Computed values

- Y4IrZn3 (P4/mmm): DFT (r2SCAN) unit-cell volume (Z = 1) 175.1 Å³
- VW8In (I4/mmm): DFT-PBEsol unit-cell volume 652.4 Å³, number of formula units Z 4
- ordered TiIn1.5Al1.5 (Pmmm): DFT-PBEsol unit-cell volume (8 atoms) 143.2 Å³
- GeCO4 (I-4): DFT (r2SCAN) unit-cell volume 131.9 Å³, number of atoms in the cell 12